Computed values

formula, symmetry, functional, photomask dense-line image contrast [%], mask-induced best-focus difference between two pitches [nm]
Ho2W2C3, C2/m, "Meep, on r2SCAN", 96.5, 5.7
Hf₂ZrO, "Cc, #9", "Meep, on r2SCAN", 95.8, 7.3